Calculations on Ag substituting for In in Zr2InC (R-3m) (1 in 7) with PBEsol yield a ΔE_sub of 0.94 eV.

With r2SCAN+rVV10, we obtain for Ba6 S8 Zr1 (Fm-3m, cubic) a modulus of rigidity of 25.8 GPa, a Young's modulus of 64.9 GPa, a Poisson coefficient of 0.26, a ρ of 3.97 g/cm3, a bulk modulus −V(∂P/∂V) of 45.1 GPa and an elastic anisotropy (universal index) of 0.55.

With r2SCAN, we obtain for Ag1 In1 Li1 Sc1 (F-43m, cubic) a mean Bader basin volume V_Bader of Li of 3.6 Å³, a mean Bader basin volume V_Bader of Sc of 13.2 Å³, a mean Bader basin volume V_Bader of Ag of 27.2 Å³ and a mean Bader basin volume V_Bader of In of 29.2 Å³.

Calculations on the (010) face of Ca5 Si4 (C2/m, monoclinic) (Ca5 Si4-terminated, with Ca5 Si4 beneath) with r2SCAN yield a specific surface energy of 1.08 J m-2.